Computed values

crystal, symmetry, theory, remark, result
NdPd2As2, I4/mmm, r²SCAN, -, reflectance (450 nm) 44 %; reflectance (550 nm) 47 %; reflectance (633 nm) 52 %; reflectance (650 nm) 52 %
hexagonal InPtYb, P-62m, r²SCAN, -, volume 21.6 Å³ per atom
monoclinic HfNiSi2Zr, C2/m, r²SCAN, -, resistivity times mean free path along worst axis 22.9 ×10⁻¹⁶ Ω m²
TbIr4B4, P42/n, r²SCAN, -, elastic constant (C11) 306 GPa; elastic constant (C12) 223 GPa; elastic constant (C13) 198 GPa; elastic constant (C33) 417 GPa; elastic constant (C44) 83.4 GPa; elastic constant (C66) 86.2 GPa
orthorhombic SiTaW, Pnma, r²SCAN, -, net moment 0.00 μB per atom
CuAl2-type diiron boride, -, r²SCAN, -, shear modulus 138 GPa
orthorhombic MgPdYb, Pnma, r²SCAN, -, quadrupole coupling size (Pd) 78.9 MHz; highest NQR line (Pd) 22.4 MHz
monoclinic gadolinium oxyorthosilicate, P21/c, r²SCAN, -, highest phonon frequency 1061 cm-1; highest longitudinal phonon frequency at gamma 1047 cm-1; mean phonon frequency 392 cm-1; Debye temperature of the mean phonon frequency 751 K; widest phonon gap 274 cm-1; zero point energy 72.9 meV/atom
monolayer MoSe2 on In(001), -, r²SCAN+rVV10, -, unrelaxed work of separation 0.413 J/m²; spacing 3.24 Å; work function of the contact 4.06 eV; change of vacuum level on adding the sheet 0.302 eV
rhombohedral MgNi4Sb2, R-3m, MACE-MPA-0 (machine-learned potential), doubtful: it relaxed to a cell whose proportions differ from the given one's by over 8%, lowest optical phonon at the zone centre (negative if imaginary) -50.88 cm⁻¹
orthorhombic AlCeNiSi3, Cmcm, r²SCAN, -, energy of formation -0.46 eV per atom
hexagonal Bi2CoHo6, P-62m, r²SCAN+rVV10, -, shear modulus 30.3 GPa; Young's modulus 78.5 GPa; Poisson ratio 0.29; density 10.1 g/cm³; hydrostatic bulk modulus 63.5 GPa; universal anisotropy index 0.91